Simulation summary

DFT-PBEsol run on ordered Cd0.75Zn0.25Te0.5Se0.5 (Pm, no. 6) finished: cell volume (8 atoms) = 234.7 Å³, volume per atom = 29.33 Å³
DFT-r2SCAN run on Ti4C3Sb2 (P-3m1) finished: cell volume (9 atoms) = 136.2 Å³
DFT-r2SCAN run on V2Rh (Fd-3m) finished: unit cell volume = 315.9 Å³, number of formula units Z = 8
DFT-PBEsol run on BIrV (Pnma, no. 62) finished: unit cell volume = 133.2 Å³, number of atoms in the cell = 12